formula & symmetry & functional & result \\
\hline
stannite-type MgCu2SnS4 & - & MACE-MPA-0 (machine-learned potential) & volume of the unit cell 337.4 Å³; number of atoms in the cell 16 \\
Mn2Se3 & C2/m & r2SCAN & volume of the unit cell 432.6 Å³; number of formula units Z 4; volume per atom 21.63 Å³ \\
Li3FeSiO5 & C2 & r2SCAN+U & volume of the unit cell 325.2 Å³; number of formula units Z 4; volume per atom 8.130 Å³ \\
Zr2GaN & P63/mmc, hexagonal & r2SCAN & volume of the unit cell (8 atoms) 128.7 Å³ \\